DFT results

| Formula | Symmetry | Case | measured | Theory | Result |
|---|---|---|---|---|---|
| orthorhombic copper(I) oxide | Imma, orthorhombic | biaxially strained by -0.5% in the (010) plane | unstrained Cu2O (phase not stated): density 6 g/cm³ (cubic crystals) | DFT-r2SCAN | lattice parameter a 6.586 angstrom; b-axis length 7.487 angstrom; unit-cell edge length c 3.136 angstrom; calculated density 6.147 g/cm³; average nearest-neighbor distance ⟨d_NN⟩ 1.863 angstrom; shortest O nearest-neighbour distance 1.859 angstrom |
| tetragonal uranium diarsenide | P4/nmm, tetragonal | - | a = 3.954, c = 8.116 Å (Cu2Sb type (C38), X-ray powder diffraction) | DFT-r2SCAN | lattice parameter a 3.982 angstrom; unit-cell edge length c 8.254 angstrom |